crystal  symmetry  functional  remark  net moment per formula unit [μB]
tetragonal cobalt(II) fluoride  P4_2/mnm  DFT (LDA)  other calculations of this phase find no net moment  3.0
trigonal Pb3Zn3WSi2O12F2  P321  DFT-HSE06  -  0.00
orthorhombic Re2CoOs  Cmcm  DFT-r2SCAN  -  0.00
orthorhombic lithium manganese(III) oxide  Pnma  r2SCAN+U  -  0.00